| Crystal | Space group | System | Theory | Result |
|---|---|---|---|---|
| Zn5Ga12O2N14 | Pm | - | HSE06 | calculated band gap 1.90 eV |
| Li2MgBr4 | Cmmm | - | vdW-DF3-opt1 | volume 22.7 Å³ per atom |
| LaCu3 | Pnma | - | r²SCAN | elastic constant (C44) 15.3 GPa; elastic constant (C55) 21.8 GPa; elastic constant (C66) 33.2 GPa |
| MgCo<sub>2</sub>Mn<sub>2</sub>O<sub>8</sub> | Imm2 | - | r2SCAN+U | volume 10.2 Å³ per atom |
| LiNi2Sb | Fm-3m | - | MS2 | density of states within about 0.2 eV of the Fermi level 0.556 states/eV per atom; mean Fermi velocity 5.637 10⁵ m/s |
| HfTaN | C2/m | - | r²SCAN | field gradient Vzz (Hf) -4.64 ×10²¹ V/m²; field gradient's asymmetry (Hf) 0.27; quadrupole coupling size (Hf) 378 MHz; highest NQR line (Hf) 80.5 MHz; field gradient Vzz (Ta) -6.48 ×10²¹ V/m²; field gradient's asymmetry (Ta) 0.18 |
| CuTaO<sub>3</sub> | C2/m | temperature: 1600 | PET-MAD, by classical dynamics | mean linear thermal expansion from 300 K to 1600 K in dynamics under a universal potential 3.5 10⁻⁶/K |
| ScH<sub>2</sub>Br | R-3m | - | r2SCAN+rVV10 shifted to the HSE06 gap | calculated onset above band gap 0.21 eV; onset of direct absorption at 10 per μm 1.15 eV; direct absorption at 589 nm 11 per μm; efficiency of an ideal solar cell 0.5 μm thick by direct absorption 24.2 % |